Computed values

We ran LDA on cubic NbRuAs (space group F4̄3m) and found that its unit cell volume (Z = 4) is 201.0 Å³.
When Ba3Sr9Al4O16F4 (space group P422) is calculated with r2SCAN, the unit cell volume is 527.8 Å³, the number of formula units Z is 1 and the volume per atom is 14.66 Å³.
When 2H-cuprous aluminate (space group P6₃/mmc) is calculated with PET-MAD-S 1.6 (machine-learned potential), the unit cell volume is 79.40 Å³ and the number of atoms in the cell is 8.
We ran r2SCAN on tetragonal Pt₄Ru₅ (space group I4/mmm) and found that its unit cell volume (18 atoms) is 258.2 Å³.